Calculated properties

Q: What does r2SCAN give for Mg3Cu2Se5 (space group R-3m, no. 166)?
A: The E_f is -0.80 eV/atom.

Q: What does r2SCAN give for Y2Rh3Ir2B4 (space group Fmmm, no. 69) (remark: metallic, and in good metals electrons carry most of the heat)?
A: The K/μ is 1.95, the longitudinal sound velocity vL is 5.89 km/s, the transverse elastic wave velocity vt is 3.25 km/s, the average acoustic velocity is 3.62 km/s, the Debye temperature is 452 K and the κ_min is 1.2 W/m·K.

Task: estimate the HSE06 result for LaSnOSe2 (space group P4/nmm, no. 129).
Answer: calculated energy gap including spin-orbit interaction 0.00 eV

Q: What does r2SCAN give for Sc3RuGe3 (space group C2/m, no. 12)?
A: The reflection dip wavelength λ_dip is 700 nm and the reflectivity at the bottom of the spectral dip is 41 %.

Task: estimate the r²SCAN shifted to the HSE06 gap result for Sr2CaWO6 (space group Pmmn).
Answer: long-wavelength refractive index 1.99, high-frequency dielectric constant ε∞ 3.97, n at 589 nm 2.04, optical birefringence (λ → ∞) 0.012, optical birefringence at 589 nm 0.014 and Abbe coefficient 27

Task: estimate the HSE12 result for MgCd3O4 (space group P-43m, no. 215) (+1.5% uniaxial strain along [110]).
Answer: lowest optical phonon frequency at Γ (imaginary shown as negative) 87.25 cm⁻¹

Q: What does HSE06 give for a disordered solid solution of La3Ir0.125Nb0.875O7 (space group Cmcm, no. 63)?
A: The calculated bandgap energy is 1.84 eV.

Q: What does r2SCAN give for Zr2As2TeS (space group Imm2, no. 44)?
A: The reflectivity at 450 nm is 41 %, the reflectivity at 550 nm is 44 %, the reflectivity at 633 nm is 44 % and the reflectivity at 650 nm is 45 %.

Q: What does r²SCAN with HSE06 band edges give for interstitial H in SrMgP3O2N5 (space group P21/c) (in the growth that favours it most)?
A: The defect formation enthalpy with the Fermi energy at midgap is 2.09 eV.

Task: estimate the r²SCAN+U+rVV10 result for RbMgMnCl5 (space group C2/c, no. 15).
Answer: critical temperature for antiferromagnetic order 1.5 K, mean-field estimate of the ordering temperature 2.2 K, Weiss temperature -2.6 K, bandwidth of the spin-wave dispersion 0.25 meV, fastest spin-wave speed 0.17 km/s and minimum spin-wave velocity 0.07 km/s

Q: What does r²SCAN+rVV10 give for TaS2 (space group C2/m)?
A: The relaxation strain of the exfoliated layer is 0.0 %, the interlayer spacing in the crystal is 5.94 Å and the shortest interatomic distance between layers is 3.44 Å.

Task: estimate the r2SCAN result for the 6H-perovskite Ba3NiIr2O9(10-11) surface (outermost layer Ni, subsurface Ba2O6).
Answer: electron work function 4.11 eV